DFT results

TaPd5 (Cmmm) by r²SCAN → mass density 13.00 g/cc, energy relative to competing phases -11 meV atom⁻¹, cohesion energy 5.13 eV per atom, N(EF) 0.47 per eV per atom